{"compound": "tetragonal CuYGeS4", "space_group": "I-4", "method": "PBEsol", "lowest zone-center optical phonon frequency (negative if imaginary) [1/cm]": 58.66}
{"compound": "rhombohedral Mg4SnS4Te", "space_group": "R3m", "system": "in the Cd4SnS4Te lattice", "method": "PET-OMat-S (machine-learned potential)", "lowest zone-center optical phonon frequency (negative if imaginary) [1/cm]": 19.53}
{"compound": "AuPd", "space_group": "I41/amd", "system": "on the lattice of AuCu", "method": "PET-MAD-S 1.6 (machine-learned potential)", "lowest zone-center optical phonon frequency (negative if imaginary) [1/cm]": 126.6}
{"compound": "orthorhombic La2Rh2Au", "space_group": "Cmmm", "method": "PBEsol", "lowest zone-center optical phonon frequency (negative if imaginary) [1/cm]": 56.60}